Simulation summary

Formula, Symmetry, Theory, Result
Co4 Lu1 Mg1, #216, DFT (r2SCAN), unit-cell volume (24 atoms) 335.8 Å³; volume per atom 13.99 Å³
Ni2 Si1 Y2, #71, DFT (PBEsol), unit-cell volume 173.0 Å³; number of formula units Z 2
Cu1 Lu2 Ni1 O5, #26, r²SCAN+U, unit cell volume 456.5 Å³; number of atoms in the cell 36
Li2CuAs, Cmcm, DFT (PBEsol), volume of the conventional unit cell 248.7 Å³; number of formula units Z 4
ordered PbS0.4Se0.4Te0.2, #160, PET-OMat-S (machine-learned potential), "conventional cell volume (hexagonal axes, 30 atoms) 894.1 Å³"
Ag2CO3, P21/m, DFT (r2SCAN), volume of the conventional unit cell (Z = 2) 150.1 Å³
La2 O7 Si2, #4, DFT (r2SCAN), cell volume (44 atoms) 506.5 Å³
Ge2 Hf1 Si2 Ti3, #69, DFT (PBE), unit-cell volume 521.1 Å³; number of formula units Z 4
Pd1 Pt5, #10, EAM (force field), unit-cell volume 89.77 Å³; number of formula units Z 1; volume per atom 14.96 Å³
Cl4 Mg1 Rb2, #139, r²SCAN0, volume of the unit cell (14 atoms) 400.8 Å³; volume per atom 28.63 Å³
Sn5Ge4, P-3, DFT (r2SCAN), volume of the conventional unit cell (Z = 4) 1063 Å³; volume per atom 29.53 Å³
Ru1 Ta3 W4, #25, DFT (PBEsol), unit cell volume 130.8 Å³; number of formula units Z 1; volume per atom 16.35 Å³
NbMnIrNi, Pmmm, r²SCAN+rVV10, volume of the unit cell (Z = 1) 54.68 Å³
Cd1 O2 Sn1, #99, DFT (LDA), volume of the unit cell 64.90 Å³; number of atoms in the cell 4; volume per atom 16.22 Å³
Ba1 Ca1 Ni4 Si2, #187, DFT (r2SCAN), volume of the conventional unit cell 145.7 Å³; number of formula units Z 1
B2 Ca1 Cr1 O6, #148, PET-OMat-S (machine-learned potential), "conventional cell volume (hexagonal axes, Z = 3) 315.8 Å³"
Na1 Se4 Ta1 Tl2, #121, DFT (PBEsol), cell volume V 449.0 Å³; number of atoms in the cell 16
Ca1 H6 O8 Si2, #1, r²SCAN+rVV10, cell volume 155.9 Å³; number of atoms in the cell 17; volume per atom 9.170 Å³
Ti4AlSiC2, P-6m2, DFT (PBEsol), volume of the unit cell (Z = 1) 104.8 Å³
Al2 Ir1 Rh1, #225, DFT (PBEsol), unit cell volume (Z = 4) 212.2 Å³
Ge15 Hf1 O48 Sr16, #225, r²SCANh, conventional cell volume (Z = 4) 3539 Å³
Au2 Cl1 I1 Rb4, #10, r²SCAN+rVV10, unit cell volume 329.4 Å³; number of formula units Z 1
In2 S2 Te1, #9, r²SCAN+SOC, unit cell volume 605.5 Å³; number of atoms in the cell 20
In4 O9 Sr3, #155, DFT (r2SCAN), cell volume V (hexagonal axes) 708.3 Å³; number of atoms in the cell 48; volume per atom 14.76 Å³
C4 Sn3 Zr1, #215, DFT (PBEsol), conventional cell volume 128.4 Å³; number of atoms in the cell 8
Al1 Ga2 N5 Y2, #107, DFT (PBE), cell volume V 239.7 Å³; number of formula units Z 2
Ga3 Ge4 Ni3, #107, DFT (r2SCAN), unit cell volume (Z = 4) 596.4 Å³
Cr1 Fe4 Ta4 V3, #10, DFT (PBEsol), volume of the conventional unit cell (Z = 1) 159.1 Å³
C4 Cd3 Mg5, #215, MACE-MPA-0 (machine-learned potential), volume of the unit cell 179.6 Å³; number of formula units Z 1; volume per atom 14.96 Å³
chalcopyrite MgSiP2, I-42d, vdW-DF3-opt2, unit cell volume 334.6 Å³; number of atoms in the cell 16; volume per atom 20.91 Å³
HfZr2Au2NiAl3, Amm2, SevenNet-l3i5 (machine-learned potential), cell volume V (18 atoms) 323.5 Å³; volume per atom 17.97 Å³
Br6 Ge2 Pb1, #12, r²SCAN+rVV10, unit cell volume (Z = 2) 564.4 Å³; volume per atom 31.36 Å³